Calculated properties

Q: What does PBEsol+DMFT give for the neutral Cu self-interstitial in SrCuCrS3 (P21/m) (24 atoms per supercell)?
A: The maximum long-time d-shell magnetic moment in the paramagnetic phase is 3.868 μ_B and the maximum instantaneous local moment of a d shell is 3.982 μ_B.

Task: estimate the PBEsol+DMFT result for Ni3Ag6InSb (Cm).
Answer: maximum long-time d-shell magnetic moment in the paramagnetic phase 0.250 μ_B, maximum instantaneous local moment of a d shell 0.977 μ_B and quasiparticle mass enhancement 1.630

Task: estimate the PBEsol+DMFT result for Fe6Al2B (P-62m).
Answer: maximum long-time d-shell magnetic moment in the paramagnetic phase 1.730 μ_B and maximum instantaneous local moment of a d shell 2.267 μ_B

Task: estimate the PBEsol+DMFT result for the (010) surface of Fe5Zn (Cmmm) (11.8 Å film).
Answer: maximum long-time d-shell magnetic moment in the paramagnetic phase 2.343 μ_B and maximum instantaneous local moment of a d shell 2.627 μ_B